Simulation summary

formula; symmetry; theory; remark; B/G ratio; compressional wave velocity [km s⁻¹]; shear wave velocity [km s⁻¹]; Debye sound velocity vD [km s⁻¹]; ΘD [K]; minimal lattice thermal conductivity (k_min) [W/(m·K)]
CeZnAsN; R-3m, No. 166; r2SCAN meta-GGA; -; 1.93; 4.87; 2.70; 3.01; 340; 0.83
Y8P3Se4S; R-3m, No. 166; r2SCAN meta-GGA; metallic, and in good metals electrons carry most of the heat; 1.53; 5.57; 3.29; 3.65; 381; 0.83
CsHSi2O5; Pnma, No. 62; r2SCAN meta-GGA; -; 2.17; 3.92; 2.09; 2.34; 278; 0.72
CoMn2TiO6; R3, No. 146; r2SCAN+U; -; 2.52; 7.54; 3.84; 4.30; 588; 1.8
YNi5Zn7; Imm2; r2SCAN meta-GGA; metallic, and in good metals electrons carry most of the heat; 2.40; 5.08; 2.63; 2.94; 369; 1.0
Tl2Hg3Te4; C2/c, No. 15; r2SCAN+rVV10; -; 1.97; 2.18; 1.20; 1.34; 125; 0.25
C6H26As2Mn3N8S6; P-1, No. 2; r2SCAN+rVV10; -; 2.01; 4.07; 2.23; 2.48; 337; 0.99
Ca2LaYS4; P2/m, No. 10; r2SCAN meta-GGA; metallic, and in good metals electrons carry most of the heat; 1.60; 5.91; 3.45; 3.82; 400; 0.88